Simulation summary

GaAl3In6P4As6 [Pm, monoclinic] / DFT-r2SCAN / unit cell volume 501.3 Å³ / number of formula units Z 1
InBiO4 [Cmmm, orthorhombic] / DFT-r2SCAN / unit cell volume (12 atoms) 160.3 Å³